r²SCAN predicts that Sc₂TiAuN (P4/mmm) has a unit cell volume of 78.90 Å³ and a number of formula units Z of 1.